F-43m CdSe(110) on Aea2 Si2CN4(100) / r²SCAN+rVV10 / work of separation (WoS): 0.511 J/m² / shortest interfacial contact distance: 2.21 Å / interfacial dipole energy: 0.203 eV
Cs2EuBr4 (space group I4/mmm) / r²SCAN+rVV10 / Eu atomic magnetic moment μ(Eu): 6.87 μ_B
Ga₃O₃(PO₄) (space group R3m) / r²SCAN / electronic band gap at the r2SCAN level without SOC: 4.21 eV
ZrTiN₂ (space group P3̄m1), neutral Ti_Zr, 32-site supercell, all Δμ = 0 relative to the elemental phases / r²SCAN-L (remark: doubtful: it includes the strain energy of another functional's geometry) / E_form: 0.1 eV
CaFeCoP₂ (space group I4̄m2) / HSE / mean atomic volume: 14 Å³ per atom
pyrochlore-type tungsten trioxide / r²SCAN+U / B_0: 138 GPa; vs expt.: WO3 (P21/c): bulk modulus 27 GPa
film of rhombohedral ScAlCO(011̄2) on hexagonal GaN(101̄0) / r²SCAN+rVV10 / work of separation (WoS): 1.50 J/m² / shortest interfacial contact distance: 1.89 Å / interfacial dipole energy: -0.628 eV
gadolinium tungstate (space group Pbcn) / r²SCAN / G: 15 GPa / tensile modulus: 40 GPa
Ca₃VN₃ (space group Cmcm) / r²SCAN / percentage change in lattice constant a for a volume change of 1%: 0.31 / relative change in lattice constant b (%) for a volume expansion of 1%: 0.35 / percent expansion of the c axis for 1% volume expansion: 0.34
BaAl₂P₂ (space group P2₁/c), 600 K / r²SCAN / median mean free path of heat carriers: 44 nm / thermal-conductivity-weighted median phonon group velocity: 2.6 km/s / median τ of heat-carrying phonons: 12 ps
Cs₄SSe (space group R3̄m), neutral V_S, 24-atom supercell / HISS / calculated max. energy gap near E_F: 2.017 eV
Cu2ZnSiSSe3 (space group P1) / HSE / calculated max. energy gap near E_F: 1.786 eV / calculated energy gap between occupied and unoccupied states: 1.786 eV